First-principles data

## MnInGaS4 (R3m)
r2SCAN+SOC results
magnetocrystalline anisotropy energy per unit volume: 0.068 MJ/m³
magnetic anisotropy ΔE: 0.064 meV per magnetic atom

## Fr2CrF5 (P4/mmm)
r2SCAN+SOC results
magnetocrystalline anisotropy energy per unit volume: -0.020 MJ/m³

## YTi3Fe8 (R3m)
r2SCAN+SOC results
magnetocrystalline anisotropy energy per unit volume: -0.0069 MJ/m³
magnetic anisotropy ΔE: -0.0007 meV per magnetic atom
spin-only magnetisation: 0.94 T

## Hf6MnCo5 (Cmmm)
r2SCAN+SOC results
magnetocrystalline anisotropy energy per unit volume: 0.50 MJ/m³
magnetic anisotropy ΔE: 0.12 meV per magnetic atom
magnetic anisotropy field HK: 4.8 T
magnetic hardness parameter: 3.03
theoretical maximum energy product: 14 kJ/m³
spin-only magnetisation: 0.26 T

## CoNiRhIr (R3m)
r2SCAN+SOC results
magnetocrystalline anisotropy energy per unit volume: 3.62 MJ/m³
magnetic anisotropy ΔE: 0.57 meV per magnetic atom

## MnSc3N4 (Cmmm)
r2SCAN+SOC results
magnetocrystalline anisotropy energy per unit volume: 0.20 MJ/m³
magnetic anisotropy ΔE: 0.11 meV per magnetic atom

## CaFeIrP2 (I-4m2)
r2SCAN+SOC results
magnetocrystalline anisotropy energy per unit volume: 2.12 MJ/m³
magnetic anisotropy ΔE: 1.0 meV per magnetic atom

## Zr2FePdCu2In2 (P-4m2)
r2SCAN+SOC results
magnetocrystalline anisotropy energy per unit volume: 0.064 MJ/m³
magnetic anisotropy ΔE: 0.054 meV per magnetic atom